| crystal | space group | method | result |
|---|---|---|---|
| orthorhombic BaYCuS₃ | Cmcm, No. 63 | r2SCAN+rVV10 | cell volume V 546.5 Å³; number of formula units Z 4; volume per atom 22.77 Å³ |
| Lu3AuSiS7 | P63 | r2SCANh | volume of the conventional unit cell (24 atoms) 477.8 Å³; volume per atom 19.91 Å³ |
| tetragonal NaAlCrF₆ | P4₂nm, No. 102 | r2SCAN+U | unit cell volume 210.8 Å³; number of atoms in the cell 18 |
| tetragonal TlCrICl₂ | I4/m, No. 87 | PBE | unit cell volume 1300 Å³; number of formula units Z 8; volume per atom 32.51 Å³ |
| tetragonal ordered Rb₀.₂₅Na₀.₇₅O₃ | I-42m, No. 121 | PBE | volume of the unit cell (32 atoms) 464.3 Å³ |
| cubic MgPb₂TeO₆ | - | TPSS | cell volume V (40 atoms) 509.0 Å³; volume per atom 12.73 Å³ |
| LuOs2 | P63/mmc | PBE | volume of the conventional unit cell (Z = 4) 209.3 Å³ |
| tetragonal In₃P₂As | I-4m2, No. 119 | PBEsol | unit cell volume 315.8 Å³; number of atoms in the cell 12 |
| Si | Pm-3m | PET-MAD-S 1.6 (machine-learned potential) | unit cell volume 15.72 Å³; number of atoms in the cell 1; volume per atom 15.72 Å³ |
| tetragonal NaYTe₄O₁₀ | P4₂/nbc, No. 133 | SCAN | unit cell volume (64 atoms) 1073 Å³ |
| A15 Nb3Al | Pm-3n | PW91 | cell volume (Z = 2) 141.9 Å³ |
| wurtzite Si₀.₅Ge₀.₅ | - | Tersoff (force field) | conventional cell volume (4 atoms) 85.09 Å³; volume per atom 21.27 Å³ |